Simulation summary

- inverse spinel MgGa₂O₄ in Imma, silicon substituting for gallium, site 4e at 0 0.25 0.63, in the growth that favours it most: r2SCAN with HSE06 band edges formation energy with the Fermi level at midgap -0.67 eV
- Sr2GaGeN in P21/m, Cr on Ga's site, in the growth that favours it most: r2SCAN with HSE06 band edges formation energy with the Fermi level at midgap 1.95 eV
- BaZnAsF in P4/nmm, vacant fluorine site, in the growth that favours it most: r2SCAN with HSE06 band edges formation energy with the Fermi level at midgap 0.20 eV
- HfSiO₄ in I4₁/amd, phosphorus substituting for silicon, in the growth that favours it most: r2SCAN with HSE06 band edges (remark: further charges may be stable) formation energy with the Fermi level at midgap -0.27 eV
- Ba₂OTe in P4/nmm, thulium substituting for barium, site 2a at 0.75 0.25 0, in the growth that favours it most: r2SCAN+rVV10 with HSE06 band edges formation energy with the Fermi level at midgap -0.79 eV
- ZnGa2GeN4 in I-42m, Zn vacancy, in equilibrium with the phases into which the crystal would decompose: r2SCAN with HSE06 band edges formation energy with the Fermi level at midgap 5.04 eV
- BaSrO₂ in R3̄m, strontium antisite on the barium site, in the growth that favours it most: r2SCAN with HSE06 band edges (remark: Its formation energy is below zero at every Fermi level, so either the crystal takes up this defect in bulk, or a competing phase that would limit it isn't listed) formation energy with the Fermi level at midgap -0.17 eV
- K₂GeAs₂ in Ibam, carbon substituting for arsenic, in the growth that favours it most: r2SCAN+rVV10 with HSE06 band edges formation energy with the Fermi level at midgap 3.06 eV